First-principles data

FeSeO4 (ferrous selenate) (Pmn2_1) by r²SCAN+U -> magnetization M 0.00 μB per atom
PrErH2Cl4 (P-6m2), Mg(Er), host decomposition products as atomic reservoirs by r²SCAN+rVV10 with HSE06 band edges -> defect formation energy ΔH_D,q (q = +1, E_F = E_V) 1.01 eV, defect formation energy ΔH_D,q (q = -1, E_F = E_V) 5.46 eV
C4H10N4O2 (P21/c) by HSE06+D3 -> theoretical band gap 5.81 eV
FeSi4P4 (P1), 300 K by DFT-r2SCAN -> phonon thermal conductivity (κ_ph) 44 W m-1 K-1, isotopically pure κ_ph 45 W m-1 K-1, lattice thermal conductivity at a grain size of 100 nm 18 W m-1 K-1, lattice contribution to the thermal diffusivity 21 mm²/s, constant-volume heat capacity 2.08 MJ/(m³ K), heat-capacity-weighted anharmonic phonon linewidth as a percentage of frequency 0.26
LiSbTe2 (P4mm) by PET-OMat-S (machine-learned potential) -> volume 29.7 A^3/atom
Ta2ReCoAl2 (C2/m) by r²SCAN, from the Fermi surface -> mean intraband plasma frequency 3.67 eV
K2SrCd2Se4 (C2/m) by r²SCAN+rVV10 -> CBM effective mass 0.25 m0
glassy Zr-Fe (28 at.% Fe, balance Zr) by DFT-r2SCAN (remark: a learned potential made the glass) -> density 6.81 g/cc